Calculated properties

- Hf3NbSi8 (C222): PET-OMat-S (machine-learned potential) cell volume 379.7 Å³, number of formula units Z 2, volume per atom 15.82 Å³
- Mg2GaAl2 (P2/m): PET-OMat-S (machine-learned potential) (remark: doubtful) volume of the unit cell (Z = 1) 94.73 Å³
- Ti3W2Zn (#123): PET-OMat-S (machine-learned potential) volume of the unit cell 96.27 Å³, number of formula units Z 1
- Sr4OSe3 (P4/mmm): PBEsol unit cell volume (Z = 1) 217.1 Å³, volume per atom 27.14 Å³
- In2SeS (#187): PBE+D3(BJ) unit cell volume 221.2 Å³, number of formula units Z 2, volume per atom 27.65 Å³
- NaBiMgIrO6 (#4): r²SCAN volume of the unit cell 235.0 Å³, number of atoms in the cell 20
- ScMo2O6 (#14): r²SCAN unit cell volume (18 atoms) 204.1 Å³, volume per atom 11.34 Å³
- Sr2BaAl (P4mm): HSE06 cell volume V (4 atoms) 183.1 Å³